Compound; Space group; System; Method; Static dielectric constant κ; measured
monoclinic AuAlS2; C2/c, no. 15; -; r2SCAN; 12; -
orthorhombic Cs2Hg3S4; Ibam, no. 72; -; r²SCAN and r²SCAN+rVV10; 16; -
GePo3O8; Ia-3; -; HSE06; 23; -
KAlSbH; R3m; +1% biaxial strain in the (0001) plane; r2SCAN; 9; -
monoclinic V2Se9; C2/c, no. 15; -; r²SCAN+rVV10 and PBEsol+U; 13; -
monoclinic Li2SO4·H2O; P2_1, no. 4; -; HSE06; 5; static permittivity 5.6 (298 K, component 11)
rhombohedral Na2CaGeCl6; R3, no. 146; -2.25% isotropic strain within the (0001) plane; r2SCAN; 14; -
trigonal KNaTiF6; P312, no. 149; +3% isotropic strain within the (10-10) plane; PBEsol; 6; -
tetragonal NaAgCdSnS4; I-4, no. 82; in the unit cell of NaAgZnSnS4; r2SCAN; 8; -
LaLu3S8; P1; -; r2SCAN; 12; -
monoclinic Cs2Li2SnO4; C2/m, no. 12; in the unit cell of Rb2Li2SnO4; r2SCAN; 10; -
triclinic CaNiP2O7; P-1, no. 2; -; r²SCAN+U and HSE06; 8; -